Calculated properties

Compound	Symmetry	System	Functional	Remark	Enthalpy of formation [eV/atom]	measured
BaY2NiO5	Immm, #71	-	r2SCAN+U+rVV10	-	-3.1	-
La3RhIr2Sn3	P-62m	-	DFT (r2SCAN)	-	-0.9	-
Hg2Be3Se3	Pmm2	-	r2SCAN+rVV10	-	-0.6	-
BaPtGaSn2	Imm2	-	DFT (r2SCAN)	-	-0.7	-
PbTe	P63/mmc, #194	started as wurtzite	RPA@r2SCAN	-	-0.3	PbTe (NaCl type (B1), Fm-3m): formation enthalpy -70.2 kJ/mol (298 K)
C14H12F2N2O3	P-1, #2	-	r2SCAN+rVV10	-	-0.4	-
Th2Zr3Si4	P41212, #92	-	DFT (r2SCAN)	-	-0.9	-
Cr7N	P4/nmm, #129	-	DFT (r2SCAN)	-	-0.2	-
Li2HgBr4	Ama2, #40	-	PET-OMAD-S (machine-learned potential)	-	-1.2	-
K2MoOCl5	I4mm	-	revTPSS	doubtful: it includes the strain energy of another functional's geometry	-1.6	-
Ag4RuO5	P-1	-	DFT (r2SCAN)	-	-0.5	-
Li2CeF6	P-31m, #162	-	DFT (r2SCAN)	-	-3.6	-
CoRh6Au	P4/mmm	-	PET-OMat-S (machine-learned potential)	not the ground state	0.1	-
Ca2Ir4ZnSi3	P-4m2, #115	-	SevenNet-l3i5 (machine-learned potential)	-	-0.8	-
Cs3SbTe3	R3m	-	MACE-MPA-0 (machine-learned potential)	-	-0.8	-
CuMnCrO4	Imma, #74	-	r2SCAN+U	-	-1.8	-